DFT results

[MACE-MPA-0 (machine-learned potential)] BaSr2Sn3O9 in Cmmm: cell volume V = 423.8 Å³, number of atoms in the cell = 30, volume per atom = 14.13 Å³
[r²SCAN] wurtzite LiCl: volume of the unit cell (4 atoms) = 81.76 Å³, volume per atom = 20.44 Å³
[N12] TiCuB in Cmcm: cell volume V (Z = 4) = 128.8 Å³, volume per atom = 10.73 Å³
[r²SCAN] inverse perovskite Ti3InN: unit cell volume = 73.41 Å³, number of atoms in the cell = 5
[r²SCAN] SrNiCuSi in R3m: unit cell volume (hexagonal axes, Z = 3) = 226.5 Å³
[r²SCAN] GaAl6As7 in I-4m2: volume of the unit cell (Z = 2) = 640.3 Å³
[PBEsol+D3(BJ)] Ba3STeSe in P2/m: unit cell volume (Z = 2) = 419.3 Å³
[mBEEF] Al3Ga2NPAs3 in Cm: cell volume V = 391.9 Å³, number of formula units Z = 2